DFT results

formula & space group & theory & result \\
\hline
Sr2Zr3N5 & P63/mmc & DFT (r2SCAN) & density 6.10 g/cm^3; energy relative to the most stable decomposition products 68 meV per atom; E_coh 6.04 eV atom⁻¹; total DOS at the Fermi energy 0.20 per eV per atom \\
CaY & R-3m & DFT (r2SCAN) & density 2.86 g/cm^3 \\
Ra2PO2N2H & Cmc21 & r²SCAN+rVV10 & density 7.23 g/cm^3; energy relative to the most stable decomposition products 86 meV per atom; E_coh 4.81 eV atom⁻¹ \\
Sc2B2N & R-3m & DFT (r2SCAN) & density 3.94 g/cm^3; energy relative to the most stable decomposition products 45 meV per atom; E_coh 6.40 eV atom⁻¹; total DOS at the Fermi energy 0.24 per eV per atom \\